Simulation summary

monoclinic ScAsO$_{3}$ [C2/c, monoclinic], T/K = 600 by r²SCAN => κ$_{ph}$ ∥ a 3.2 W/(m·K), lattice thermal conductivity along the b axis 2.0 W/(m·K), phonon thermal conductivity parallel to c 3.4 W/(m·K)
monoclinic Ba$_{3}$Y$_{2}$Cu$_{2}$PtO$_{10}$ [C2/m, monoclinic], T/K = 600 by r²SCAN => lattice thermal conductivity κ$_{L}$ 2.0 W/(m·K), κ$_{L}$ (isotopically pure) 2.0 W/(m·K), lattice thermal conductivity κ$_{L}$ for 100 nm grains 1.7 W/(m·K), lattice thermal diffusivity 0.73 mm²/s, C$_{V}$ per unit volume 2.74 MJ/(m³ K), anharmonic phonon linewidth as a percentage of phonon frequency (weighted by heat capacity) 4.7
trigonal KCdZn$_{2}$(BO$_{3}$)$_{2}$F [P-31c, trigonal], T/K = 300 by r²SCAN => κ$_{ph}$ ∥ a 1.8 W/(m·K), lattice thermal conductivity along the b axis 1.8 W/(m·K), phonon thermal conductivity parallel to c 1.5 W/(m·K)
tetragonal Cs$_{2}$NaMnF$_{6}$ [I4/mmm, tetragonal], T/K = 300 by r2SCAN+U => lattice thermal conductivity κ$_{L}$ 1.5 W/(m·K), κ$_{L}$ (isotopically pure) 1.5 W/(m·K), lattice thermal conductivity κ$_{L}$ for 100 nm grains 1.2 W/(m·K), lattice thermal diffusivity 0.69 mm²/s, C$_{V}$ per unit volume 2.24 MJ/(m³ K), anharmonic phonon linewidth as a percentage of phonon frequency (weighted by heat capacity) 5.7
MgHg2Te3 [Cc], at 300 K by r2SCAN+rVV10 => lattice thermal conductivity κ$_{L}$ 0.43 W/(m·K), κ$_{L}$ (isotopically pure) 0.44 W/(m·K), lattice thermal conductivity κ$_{L}$ for 100 nm grains 0.34 W/(m·K), lattice thermal diffusivity 0.37 mm²/s, C$_{V}$ per unit volume 1.17 MJ/(m³ K), anharmonic phonon linewidth as a percentage of phonon frequency (weighted by heat capacity) 7.6
orthorhombic SrCaSi [Pnma, orthorhombic], T/K = 600 by r²SCAN => lattice thermal conductivity κ$_{L}$ 1.3 W/(m·K), κ$_{L}$ (isotopically pure) 1.3 W/(m·K), lattice thermal conductivity κ$_{L}$ for 100 nm grains 1.0 W/(m·K), lattice thermal diffusivity 0.93 mm²/s, C$_{V}$ per unit volume 1.35 MJ/(m³ K), anharmonic phonon linewidth as a percentage of phonon frequency (weighted by heat capacity) 3.8
alpha-Al$_{4}$SiC$_{4}$, T/K = 600 by r²SCAN => κ$_{ph}$ ∥ a 14 W/(m·K), lattice thermal conductivity along the b axis 14 W/(m·K), phonon thermal conductivity parallel to c 8.8 W/(m·K)
Nd2NiO4 [P42/ncm], at 300 K by r2SCAN+U => lattice thermal conductivity κ$_{L}$ 3.5 W/(m·K), κ$_{L}$ (isotopically pure) 3.5 W/(m·K), lattice thermal conductivity κ$_{L}$ for 100 nm grains 2.8 W/(m·K), lattice thermal diffusivity 1.3 mm²/s, C$_{V}$ per unit volume 2.61 MJ/(m³ K), anharmonic phonon linewidth as a percentage of phonon frequency (weighted by heat capacity) 4.3